Computed values

Compound	Symmetry	Functional	Result
ThCr2Si2-type As2BaPd2	I4/mmm, no. 139	PET-OMAD-S (machine-learned potential)	unit-cell volume 206.5 Å³; number of atoms in the cell 10
F4NiSn	Fdd2, no. 43	r²SCAN+U	unit-cell volume (48 atoms) 671.0 Å³
SrMn2F6	P-31m	PBEsol	unit-cell volume (Z = 1) 135.4 Å³
yttrium orthoaluminate (YAlO3)	Imma, no. 74	PBEsol+D3(BJ)-ATM	unit-cell volume (20 atoms) 198.2 Å³
FeNO2Sr	P4/mmm, no. 123	PBE	unit-cell volume 57.38 Å³; number of formula units Z 1
AgCu2Pd3	P-3m1, no. 164	SevenNet-0 (machine-learned potential)	unit-cell volume 89.04 Å³; number of formula units Z 1
Ni3Sn-type AlLa3	-	r²SCAN	unit-cell volume (8 atoms) 247.6 Å³; volume per atom 30.95 Å³
FeMnSi2	P2_1, no. 4	PET-OMat-S (machine-learned potential)	unit-cell volume 89.58 Å³; number of atoms in the cell 8
ZrNbC	P-62m	PBEsol	unit-cell volume 124.2 Å³; number of atoms in the cell 9
RhS6Sc3	Fdd2, no. 43	r²SCAN+rVV10	unit-cell volume 1595 Å³; number of atoms in the cell 80; volume per atom 19.94 Å³
nickel (Ni)	I4/mmm, no. 139	SevenNet-l3i5 (machine-learned potential)	unit-cell volume (2 atoms) 21.73 Å³
As2Ti5	C2/m, no. 12	r²SCAN+rVV10	unit-cell volume (Z = 4) 451.6 Å³; volume per atom 16.13 Å³
Al2AsSb	R-3m, no. 166	PET-OMAD-S (machine-learned potential)	unit-cell volume (hexagonal axes) 244.8 Å³; number of formula units Z 3; volume per atom 20.40 Å³
Al8N12Ti3	P31m, no. 157	PBEsol	unit-cell volume 245.6 Å³; number of formula units Z 1
BaSnTe	P-6m2, no. 187	N12	unit-cell volume (Z = 1) 102.4 Å³
AuCu3-type Ga3Lu	-	HSE06	unit-cell volume (Z = 1) 74.11 Å³